Computed values

crystal  symmetry  system  functional  result  experiment
HgSe2Te2Zn3  Pmm2  under biaxial strain of -0.5% in the (001) plane  GGA-PBEsol  E(ε) − E(0) 0.356 meV atom⁻¹; direction-averaged in-plane stress σ_ip (positive for tension) -0.319 GPa  -
ordered In0.5Al0.5F2  F-43m  -  GGA-PBE  magnetization M 0.00 μ_B/atom  -
Ag3O4P  Pmn21  -  r²SCAN  volumetric mass density 6.18 g cm⁻³; cohesive energy per atom 4.13 eV atom⁻¹  Ag3O4P (cubic, P-43n): density 6.37 g/cm³ (298 K)
F6HfNaRb  P4/nmm  -  r²SCAN  decomposition energy (negative if stable) 11 meV atom⁻¹  -